compound & case & functional & electron-phonon coupling constant λ & electrons' mean free path at 300 K [nm] \\
\hline
beta-CoAl & at 5 GPa & PBEsol & 0.061 & 68.26 \\